First-principles data

At the HSE06 level, P at the C position (site 3 of 3) in Hf₄Ti₄C₅ (R3m, #160) (1/10 substitution) shows an electronic density of states near the Fermi level (within about 0.4 eV) of 0.310 states/eV per atom.
According to BEEF-vdW, La₅GeSi₂ (Fmmm, #69) has an electronic density of states near the Fermi level (within about 0.4 eV) of 1.101 states/eV per atom.
At the HSE06 level, Y₂Au₂SiGe (Cm, #8) (remark: doubtful: the average over energy may be far from the value at the Fermi level itself, and can even change the other way) shows an electronic density of states near the Fermi level (within about 0.4 eV) of 0.365 states/eV per atom.
At the r2SCAN level, a neutral missing Te atom (4-fold site) in Sc₄AsTe₄ (C2/m, #12) (periodic cell with 27 atoms) shows an electronic density of states near the Fermi level (within about 0.4 eV) of 0.468 states/eV per atom.